Crystal, Space group, Case, Functional, Remark, Result
monoclinic La₃Au₂As₄, "C2/m, No. 12", -, r2SCAN+rVV10, -, reflectivity at 450 nm 46 %; reflectivity at 550 nm 44 %; reflectivity at 633 nm 45 %; reflectivity at 650 nm 45 %
orthorhombic ScMoO₄(011), "Pbcn, No. 60", "outermost layer O, subsurface O and 2 O", r2SCAN+U, -, outward shift δz of outer O atoms with respect to mid-slab -0.01 angstrom
tetragonal LaYIn₆, "P4/mmm, No. 123", -, r2SCAN, -, resistivity–mean free path product along the worst axis 13.0 ×10⁻¹⁶ Ω m²
cubic Mg₃GaO, "Pm-3m, No. 221", -, SevenNet-l3i5 (machine-learned potential), -, compression modulus 83 GPa
"melt-quenched amorphous germanium-arsenic-tellurium-selenium (31 at.% Ge, 12 at.% As, 47 at.% Te and 10 at.% Se)", -, -, r2SCAN+rVV10, a learned potential made the glass, specific heat capacity in the harmonic approximation at 500 K 0.247 J/(g K); specific heat capacity in the harmonic approximation at 600 K 0.249 J/(g K)
tetragonal Fe₂Pd₃, "I4/mmm, No. 139", -, r2SCAN, -, site-resolved magnetic moment (Fe) 3.29 Bohr magnetons
monoclinic C₁₀H₈N₄O₂, "P2₁/c, No. 14", -, r2SCAN+rVV10 shifted to the HSE06 gap, -, computed absorption onset energy minus bandgap 0.03 eV; direct absorption onset at α = 10 μm⁻¹ 2.38 eV; direct contribution to the absorption coefficient at 589 nm 0.00 per μm; ideal solar conversion efficiency of a 0.5 micron thick PV cell without phonon-assisted absorption 15.3 %
B5N4Sb, Imm2, -, r2SCAN, -, cell volume per atom 8.1 A^3/atom
alpha-Al2O3, R-3c, Zn on Al's site next to interstitial Cu, HSE06, Zn_Al–Cu_i(+2) can rearrange into a lower defect; Zn_Al–Cu_i can rearrange into a lower defect, magnetic moment (q = +2) 2 Bohr magnetons
monoclinic CuCdAlTe₃, "Cm, No. 8", -, r2SCAN, -, formation energy from the elements -0.46 eV/atom
monoclinic LiScPu₂S₄, "P2/m, No. 10", -, HSE06, -, computed electronic band gap 0.00 eV
Ag3ZnO2, P-3m1, -, r2SCAN, -, computed electronic band gap 0.00 eV